DFT results

r2SCAN + spin-orbit coupling run on rock-salt barium telluride [No. 225], mobile electrons finished: peak thermoelectric power factor per relaxation time at room temperature = 10 ×10¹⁰ W/(m K² s), peak thermoelectric power factor per relaxation time at 600 K = 29 ×10¹⁰ W/(m K² s), peak thermoelectric power factor per relaxation time at 900 K = 51 ×10¹⁰ W/(m K² s)
HSE06 + spin-orbit coupling run on In0.25Al0.5625Ga0.1875P/In0.125Al0.875As0.9375P0.0625 on In0.25Ga0.75P(001) finished: conduction band offset ΔEc (positive if lower in the first layer) = -0.0362 eV, valence band offset ΔEv (positive if lower in the second layer) = -0.433 eV, computed energy gap of the first layer = 2.19 eV, computed energy gap of the second layer = 1.72 eV
r2SCAN run on BaAg(CO3)2 [No. 15] (remark: without LO-TO splitting) finished: top zone-centre optical mode = 1529 cm-1
r2SCAN+rVV10 shifted to the HSE06 gap run on C8H6ClI [No. 1] finished: E_onset (direct absorption, α = 1/μm) = 3.65 eV, computed absorption edge offset above Eg = 0.06 eV, E_onset (direct absorption, α = 10/μm) = 3.82 eV, absorption coefficient at 589 nm from direct transitions = 0.00 per μm, ideal PCE at 0.5 μm absorber thickness (direct transitions only) = 0.7 %
r2SCAN run on LaMnNbO6 [No. 149] finished: lowest zone-centre optic mode frequency (negative when imaginary) = 74.63 cm-1
r2SCAN+rVV10 run on Li2BaThBr8 [No. 10] finished: electron effective mass for density of states calculations = 11 m_0, Nc at room temperature = 9.5e+20 per cm³, energy separation between the two lowest conduction bands = 0.00 eV, hole effective mass mp* = 3.5 m_0, density of states effective mass of holes = 5.9 m_0, Nv at room temperature = 3.6e+20 per cm³
HSE06 run on Ca3EuSb2O [No. 107] finished: computed minimum vertical gap between the valence and conduction bands = 1.02 eV
r2SCAN+rVV10 run on Cr(110) on CdF2(111) (fluorite structure) (remark: this method failed a lab check: a work of adhesion's change between two substrates) finished: W_sep = 1.58 J/m2, work of adhesion (capped at twice the metal surface energy) = 1.58 J/m2, angle of contact = 120 deg
r2SCAN run on NaBeAsO4 [No. 82] finished: E_above_hull = 0.0 meV/atom, E_coh per atom = 4.81 eV atom⁻¹, ρ = 3.37 g/cm³
r2SCAN+rVV10 run on KPu4Cl12 [No. 204] finished: local magnetic moment on Pu = 4.91 Bohr magnetons
r2SCAN run on NiTa4S8 [No. 194] finished: Ni 3d electron count per atom (filled states) = 8.5, DOS-weighted average of E − EF over occupied Ni 3d states = -2.92 eV, Ta 5d electron count per atom (filled states) = 3.9, S 3p electron count per atom (filled states) = 4.5, DOS-weighted average of E − EF over occupied S 3p states = -3.94 eV
r2SCAN run on ScPtGa4 [No. 63] finished: interband ε2 at 3 eV = 19, interband ε2 at 5 eV = 7.5